DFT results

## RaAg$_{2}$GeS$_{4}$ in I$\bar{4}$2m
r2SCAN shifted to the HSE06 gap results
refractive index at long wavelengths: 2.38
electronic permittivity: 5.68
refractive index at 589 nm: 2.53
birefringence at long wavelengths: 0.157
birefringence at 589 nm: 0.189
onset of direct absorption at 1 per μm: 2.83 eV

## Ag$_{2}$BiAlS$_{4}$ in Pmn2$_{1}$
r²SCAN results
mean Bader basin volume (Ag): 22.1 Å³
mean Bader basin volume (Bi): 26.1 Å³
mean Bader basin volume (Al): 5.3 Å³
mean Bader basin volume (S): 28.9 Å³